Simulation summary

According to PBEsol+DMFT, monoclinic LaNb2O6 in C2/m has an electronic heat capacity coefficient γ of 1.998 mJ/(mol K²). At the PBEsol+DMFT level, PdInSb in Fmmm (on the lattice of AgInSb) shows an electronic heat capacity coefficient γ of 3.021 mJ/(mol K²). At the PBEsol+DMFT level, tetragonal BaRu2AsP in I4mm shows an electronic heat capacity coefficient γ of 4.625 mJ/(mol K²). According to PBEsol+DMFT, FeTi2Ga2 in P4/mbm (-1.5% biaxial strain in the (001) plane) has an electronic heat capacity coefficient γ of 19.910 mJ/(mol K²). According to PBEsol+DMFT, orthorhombic Ca2RuIrGaSi in Pmm2 has an electronic heat capacity coefficient γ of 3.792 mJ/(mol K²). According to PBEsol+DMFT, tetragonal PdCo2Ge2(100) in P4/mbm (10.2 Å thin film) has an electronic heat capacity coefficient γ of 21.895 mJ/(mol K²). According to PBEsol+DMFT, orthorhombic MnFeAl in Fmm2 has an electronic heat capacity coefficient γ of 10.488 mJ/(mol K²). According to PBEsol+DMFT, trigonal NiCu2 in P-3m1 has an electronic heat capacity coefficient γ of 7.401 mJ/(mol K²). According to PBEsol+DMFT, La5Nb2O12 in C2/m (+2.25% uniaxial strain along [100], other dimensions held) has an electronic heat capacity coefficient γ of 6.80 mJ/(mol K²). At the PBEsol+DMFT level, tetragonal BaMgCoGa2 in P4/mmm shows an electronic heat capacity coefficient γ of 10.225 mJ/(mol K²). According to PBEsol+DMFT, orthorhombic VRuO4 in Cmmm has an electronic heat capacity coefficient γ of 13.704 mJ/(mol K²). At the PBEsol+DMFT level, trigonal Ni9CdIn2 in P-3m1 (using the Pt9CdIn2 cell parameters) shows an electronic heat capacity coefficient γ of 308.6 mJ/(mol K²).